Calculated properties

r²SCAN predicts that rhombohedral CuO3Y in R-3c, no. 167 has a unit-cell volume (hexagonal axes, 30 atoms) of 319.3 Å³ and a volume per atom of 10.64 Å³.
HISS predicts that Au3Al in P-6m2 has a unit cell volume (4 atoms) of 67.84 Å³.
B3LYP gives triphylite (lithium iron phosphate) a unit cell volume of 297.9 Å³ and a number of atoms in the cell of 28.
r²SCAN gives filled skutterudite CeFe4P12 a cell volume V of 467.5 Å³ and a number of formula units Z of 2.
PET-OMat-S (machine-learned potential) gives TiPtAl2 in Fm-3m a volume of the conventional unit cell of 243.1 Å³ and a number of formula units Z of 4.
SCAN predicts that NbOF2 in P4/mmm has a cell volume V of 65.74 Å³ and a number of formula units Z of 1.
PBEsol predicts that Heusler MnNi2Sn in Fm-3m, no. 225 has a unit cell volume (Z = 4) of 211.7 Å³.
BEEF-vdW gives Pr3Ga3Ge2O10S3 in P-62c a cell volume V of 679.6 Å³ and a number of formula units Z of 2.
r²SCAN+rVV10 predicts that hexagonal B3Pd7 in P63mc, no. 186 has a volume of the unit cell (Z = 2) of 243.6 Å³.
r²SCAN gives EuHfP2 in R-3m a unit-cell volume (hexagonal axes) of 256.2 Å³ and a number of atoms in the cell of 12.
r²SCAN gives orthorhombic AlB9Ce2 in Cmmm, no. 65 a conventional cell volume (Z = 4) of 559.7 Å³ and a volume per atom of 11.66 Å³.
r²SCAN gives orthorhombic GeLa2N5Ta in Cmc21, no. 36 a unit cell volume of 498.2 Å³ and a number of atoms in the cell of 36.
SevenNet-0 (machine-learned potential) gives orthorhombic GePt2SiTa2 in Pmn21, no. 31 a unit-cell volume (12 atoms) of 190.6 Å³.
PET-OMat-S (machine-learned potential) gives monoclinic Cd2SSeTe4Zn4 in Cm, no. 8 a unit cell volume of 696.4 Å³ and a number of formula units Z of 2.
HSE06 gives tetragonal InSm2Zn in P4/mmm, no. 123 (remark: doubtful: the cells may be in different spin or electronic states, so their differences needn't come from the stated change) a unit cell volume of 121.4 Å³ and a number of formula units Z of 1.
PBEsol gives kyawthuite (bismuth antimonate) a unit cell volume of 313.7 Å³ and a number of atoms in the cell of 24.